Simulation summary

crystal  space group  case  method  remark  me* [m_e]  expt.
NaSrP  F-43m  -  TM  -  0.22  -
FeLiO₈W₂  C2/c  -  r2SCAN+U  -  35.00  -
Nd₂Rb₃Te₆Tm  C2/m  -  r2SCAN+rVV10  -  0.51  -
Li₃Mn₃O₁₀Ti₂  P1̄  -  r2SCAN+U  -  14.00  -
BrErMoO₄  P1̄  -  DFT (r2SCAN)  -  2.00  -
BaMnSe₄Si  P2₁/m  -  r2SCAN+rVV10  -  1.00  -
C₁₈H₂₄Br₄I₂S₈  C2/m  -  r2SCAN+rVV10  -  4.30  -
BiInTeS2  Pm  -  rVV10  -  0.24  -
CaH₆IrNa  P4₂/mmc  -  optB88-vdW  doubtful  0.55  -
Ca3MgO4  Pmmm  -  DFT (r2SCAN)  -  0.67  -
C₂₈H₃₆S₂  P1̄  -  r2SCAN+rVV10  -  3.30  -
CdSe  R3̄m  -  rev-vdW-DF2  doubtful: the gap is so narrow that the bands may be inverted  0.06  CdSe (wurtzite, P63mc): electron mass = 0.13 m_e (300 K)
F₂H₄N₂Zr  C2/m  -  r2SCAN+rVV10  -  1.10  -
moskvinite-(Y) (KNa₂O₁₅Si₆Y)  -  -  DFT (r2SCAN)  -  0.51  -
AuBiW2O8  P-1  -  DFT (PBEsol)  -  1.13  -
BaCl₈H₂Zr  P1̄  -  r2SCAN+rVV10  -  2.40  -
Y₃Fe₄CmO₁₂  Pm  -  r2SCAN+U  -  5.20  -
O₅PaRbV  C2/c  -  DFT (r2SCAN)  -  3.40  -
CsMnScSe₃  Cmcm  -  r2SCAN+rVV10  -  1.40  -
GaHfLiPt  F4̄3m  -  rSCAN  -  1.59  -
Dy₂K₃PrTe₆  C2/m  -  r2SCAN+rVV10  -  0.49  -
CaSn₂Te₃  P3̄m1  +1% biaxial strain in the (0001) plane  GLLB-SC  -  0.20  -
Br₃CrFr  C2/m  -  r2SCAN+U+rVV10  -  3.10  -
CuInSeS  Pm  2 + 2 superlattice  hybrid DFT (HSE06)  -  0.11  -
AuBrRb₂  Cmcm  -  r2SCAN+rVV10  -  0.58  -
MoO₁₂W₃  I4mm  -  DFT (PBEsol)  doubtful  0.23  -
AgCdCl₃  P3̄1m  -  r2SCAN-L  -  0.35  -
SrCrPa2O8  Cmmm  -  DFT (r2SCAN)  -  7.10  -
Sr2Cu2CoO2S2  I4/mmm  -  DFT (r2SCAN)  -  1.30  -
CuFeIO₆  Pc  -  DFT (r2SCAN)  -  12.00  -
cotunnite HfO2  Pnma  +1.5% biaxial strain in the (001) plane  GLLB-SC  -  0.90  -
CaF₅W  C2/c  -  r2SCAN+U  -  0.69  -